Simulation summary

TlIn5GaO9F3 (P1, triclinic), fluorine vacancy
functional: a hydrogen-like model (on r2SCAN+rVV10's band mass)
remark: a hydrogen-like estimate
DD-RSH-CAM donor ionization energy: 0.02 eV
depth of the deepest F vacancy level from the nearest band edge (DD-RSH-CAM): 0.02 eV

BiIn2GaS6 (P2_1/m, monoclinic), calcium in an interstitial position
functional: the study of a defect in DD-RSH-CAM (with r2SCAN+rVV10's lattice and size correction)
DD-RSH-CAM donor ionization energy: 0.56 eV
DD-RSH-CAM energy separation between the deepest defect level and the nearer of the VBM and CBM: 0.56 eV